DFT results

Na4WSe4S (space group Pna21, No. 33) by r2SCAN -> volume of the conventional unit cell (Z = 4) 1096 Å³
In2GaBSb4 (space group R3m, No. 160) by PET-OMat-S (machine-learned potential) -> unit cell volume (hexagonal axes) 724.0 Å³, number of atoms in the cell 24
BiCuCr2O6 (space group P1, No. 1) by r2SCAN -> cell volume (Z = 1) 107.4 Å³, volume per atom 10.74 Å³
CH3KO4S (space group P21/c, No. 14) by r2SCAN+rVV10 -> unit cell volume 450.4 Å³, number of atoms in the cell 40
In3Al4P4As3 (space group R3m, No. 160) by PBEsol -> unit cell volume (hexagonal axes) 988.6 Å³, number of formula units Z 3
In3S (space group R-3m, No. 166) by r2SCAN+rVV10 -> unit-cell volume (hexagonal axes) 295.6 Å³, number of formula units Z 3, volume per atom 24.63 Å³
Mg3W2O10 (space group Pbcn, No. 60) by r2SCAN -> conventional cell volume (Z = 4) 669.0 Å³
2H-CuAlO2 (space group P63/mmc, No. 194) by r2SCAN+U+rVV10 -> cell volume V (Z = 2) 78.88 Å³
Ti4ZrRh (space group P4/mmm, No. 123) by TM -> volume of the conventional unit cell (Z = 1) 102.9 Å³, volume per atom 17.15 Å³
ordered Zr0.5Ti0.5N (space group P4/mmm, No. 123) by r2SCAN -> unit cell volume (4 atoms) 43.68 Å³
BaTlO6I (space group P312, No. 149) by HSE06 -> unit cell volume 149.9 Å³, number of formula units Z 1
BaPb4S5 (space group Immm, No. 71) by r2SCAN -> volume of the unit cell (Z = 2) 558.3 Å³
Ni2Ge (space group Pnma, No. 62) by MACE-MPA-0 (machine-learned potential) -> volume of the unit cell (12 atoms) 142.7 Å³
full-Heusler MnRh2Ti by HSE06 -> unit cell volume 229.8 Å³, number of formula units Z 4
LiSr2LaSe4 (space group P2/m) by r2SCAN -> unit-cell volume (Z = 1) 230.5 Å³
NaInS2 (space group R-3m, No. 166) by r2SCANh -> conventional cell volume (hexagonal axes) 250.0 Å³, number of atoms in the cell 12
Fe2Co3Cu3 (space group P-4m2) by PBE -> unit cell volume 92.19 Å³, number of formula units Z 1
Nb14VW (space group P4/mmm, No. 123) by r2SCAN -> cell volume V (Z = 1) 282.6 Å³
RhAgIr6 (space group P4/mmm, No. 123) by PET-OMat-S (machine-learned potential) -> unit cell volume 118.1 Å³, number of atoms in the cell 8, volume per atom 14.77 Å³
Ca6Pd2Si (space group P-62m) by r2SCAN -> volume of the conventional unit cell 247.2 Å³, number of formula units Z 1, volume per atom 27.47 Å³
hexagonal Na3P by MACE-MPA-0 (machine-learned potential) -> unit cell volume (Z = 2) 187.8 Å³
Be2SiS4 (space group I-4, No. 82) by r2SCAN -> unit cell volume (14 atoms) 237.0 Å³
Nb4B2TiSe (space group P-6m2, No. 187) by MACE-MPA-0 (machine-learned potential) -> unit cell volume (8 atoms) 121.6 Å³
RbNaBr2 (space group P4/mmm) by LDA -> volume of the conventional unit cell 127.9 Å³, number of formula units Z 1
Mg4TiN4 (space group P-43m, No. 215) by PET-OMAD-S (machine-learned potential) -> unit cell volume 111.7 Å³, number of atoms in the cell 9, volume per atom 12.41 Å³
CaAuB (space group P-6m2) by LDA -> unit cell volume (Z = 1) 51.93 Å³, volume per atom 17.31 Å³
ordered In0.4Ga0.6P0.8As0.2 (space group Cm, No. 8) by GFN1-xTB (tight binding) -> unit cell volume 475.6 Å³, number of atoms in the cell 20
Mg2MnF6 (space group P-31m, No. 162) by r2SCAN+rVV10 -> cell volume (Z = 1) 101.9 Å³
cubic BaF2 by PBE -> unit cell volume 243.7 Å³, number of formula units Z 4, volume per atom 20.31 Å³
Sr2FeIrO6 (space group P4/mmm, No. 123) by r2SCAN -> volume of the conventional unit cell (Z = 1) 120.4 Å³
Ga (space group Fm-3m, No. 225) by r2SCAN-L -> conventional cell volume 72.82 Å³, number of atoms in the cell 4, volume per atom 18.20 Å³
cubic Li3Bi by MACE-MPA-0 (machine-learned potential) -> unit cell volume (16 atoms) 303.9 Å³, volume per atom 18.99 Å³